Calculated properties

We ran LDA on FeSc3C4 [Immm, #71] and found that its volume of the unit cell is 168.8 Å³, its number of formula units Z is 2 and its volume per atom is 10.55 Å³.

We ran LDA on orthorhombic perovskite cesium lead bromide (remark: doubtful: it relaxed to a cell whose proportions differ from the given one's by over 8%) and found that its unit-cell volume (20 atoms) is 721.9 Å³.

We ran PBEsol on LiScO2 (lithium scandate) [I4_1/amd, #141] and found that its volume of the conventional unit cell is 160.7 Å³ and its number of atoms in the cell is 16.

We ran PET-OMat-S (machine-learned potential) on Pd6SiGe2 [P-6] and found that its unit cell volume is 136.3 Å³ and its number of formula units Z is 1.

We ran PBE on CsCl-type PdLi [Pm-3m, #221] and found that its cell volume V is 26.75 Å³, its number of formula units Z is 1 and its volume per atom is 13.38 Å³.

We ran r2SCAN on ZrTiIr2 [Cmcm] and found that its cell volume V is 266.7 Å³, its number of formula units Z is 4 and its volume per atom is 16.67 Å³.

When Rh3GaSr8O16 [I-42m, #121] is calculated with r2SCAN, the volume of the conventional unit cell (Z = 2) is 763.3 Å³ and the volume per atom is 13.63 Å³.

When PbSi4C5 [Imm2, #44] is calculated with PET-OMat-S (machine-learned potential), the unit cell volume (Z = 2) is 235.7 Å³.

When U3Si [I4/mcm] is calculated with LAK, the unit cell volume (Z = 4) is 345.1 Å³.

We ran LDA on NiCuAl [Cmcm] and found that its unit cell volume (Z = 4) is 135.1 Å³.

When Ni2Ti3 [P4/mmm, #123] is calculated with r2SCAN+rVV10, the conventional cell volume (Z = 2) is 139.6 Å³ and the volume per atom is 13.96 Å³.

When Sr2CdMoO6 [C2/m] is calculated with r2SCAN, the unit cell volume is 272.2 Å³ and the number of atoms in the cell is 20.

When Ga4NiDy [Cmcm, #63] is calculated with r2SCAN, the cell volume V (Z = 4) is 400.6 Å³ and the volume per atom is 16.69 Å³.

When TiVSi4 [F222] is calculated with PBE, the cell volume is 322.6 Å³ and the number of atoms in the cell is 24.

When InBiBa2S5 [Cmc2_1, #36] is calculated with HSE06, the unit cell volume (36 atoms) is 995.4 Å³.

We ran r2SCAN on Sc2AlGa3N6 [P2/m] and found that its volume of the unit cell (Z = 1) is 119.8 Å³.

When Hf3B2 [P4/mbm] is calculated with PBEsol, the volume of the conventional unit cell (Z = 2) is 142.8 Å³.

When WNbZr4N6 [Pm, #6] is calculated with r2SCAN, the unit cell volume is 136.9 Å³ and the number of formula units Z is 1.

When V4Sr3O12 [Im-3m, #229] is calculated with r2SCAN, the unit-cell volume (Z = 2) is 433.2 Å³.

When Bi2AuZr6 [P-62m, #189] is calculated with r2SCAN, the unit cell volume (Z = 1) is 207.8 Å³ and the volume per atom is 23.09 Å³.

When Ti2CuSb2P [Cm, #8] is calculated with PET-OMAD-S (machine-learned potential) (remark: doubtful: it relaxed to a cell whose proportions differ from the given one's by over 8%), the unit cell volume (Z = 4) is 427.9 Å³.

When AuPdFe [I4mm, #107] is calculated with r2SCAN, the unit cell volume is 90.06 Å³, the number of atoms in the cell is 6 and the volume per atom is 15.01 Å³.

When InIr5Sc6 [Immm, #71] is calculated with r2SCAN, the volume of the unit cell (Z = 2) is 416.6 Å³ and the volume per atom is 17.36 Å³.

We ran r2SCAN on SnAgNi2 [Amm2, #38] and found that its unit cell volume (16 atoms) is 233.3 Å³.

When Nb2Se3Te [P-6m2] is calculated with r2SCAN+rVV10, the unit cell volume is 283.1 Å³, the number of formula units Z is 2 and the volume per atom is 23.59 Å³.

We ran PBEsol on Sc4Zr5 [I4/mmm] and found that its unit cell volume (Z = 2) is 407.1 Å³.

When TaLaCaO4F2 [P-1, #2] is calculated with HSEsol, the volume of the unit cell is 243.2 Å³ and the number of atoms in the cell is 18.

When NbGaSbO5 [C2/c, #15] is calculated with r2SCAN+rVV10, the conventional cell volume (Z = 16) is 1604 Å³ and the volume per atom is 12.53 Å³.

When C20H13Br2N [P-1] is calculated with PET-OMat-S+D3(BJ) (machine-learned potential), the volume of the conventional unit cell (72 atoms) is 839.1 Å³.

When Pd3In [Pm-3m] is calculated with PET-MAD-S 1.6 (machine-learned potential), the unit cell volume (Z = 1) is 63.98 Å³ and the volume per atom is 16.00 Å³.

When ZnSnO2 [P4mm, #99] is calculated with r2SCAN+rVV10, the conventional cell volume (4 atoms) is 66.67 Å³.

When CdAg2GeS2Se2 [Fmm2, #42] is calculated with HSE06, the cell volume V is 796.3 Å³ and the number of atoms in the cell is 32.